BaSn(PO4)2 (C2/m) by PBE → cell volume 354.5 Å³, number of atoms in the cell 24, volume per atom 14.77 Å³
KSbO2S (P4mm) by PBE → cell volume (Z = 1) 98.44 Å³, volume per atom 19.69 Å³